Calculated properties

| Crystal | Space group | System | Functional | Result | observed |
|---|---|---|---|---|---|
| WSTe | R3m | 2D form, number of layers: 1 | PBE+D3(BJ) | cleavage energy 0.7 J/m² | - |
| Hg<sub>4</sub>KF<sub>5</sub> | I4/mmm | - | r²SCAN | volume 18 Å³ per atom | - |
| B1 cesium chloride | - | - | PET-OMAD-S (machine-learned potential) | shear modulus (Hill average) 6.56 GPa; Young's modulus (Hill average) 17.12 GPa; elastic constant C11 33.12 GPa; elastic constant C12 5.31 GPa; elastic constant C44 3.76 GPa; Poisson's ratio (Hill average) 0.304 | CsCl (Pm-3m): shear modulus 10.1 GPa (298 K, Hill average of single-crystal elastic constants, ultrasonic); CsCl (cubic, Pm-3m): Young's modulus 25 GPa (polycrystal, 293 K), Poisson's ratio 0.27 (293 K, polycrystal average from single-crystal data) |
| Y2ScInN4 | Pmmm | +6.75% shear strain between [100] and [010] | TPSS | mean electron mass 0.19 electron masses | - |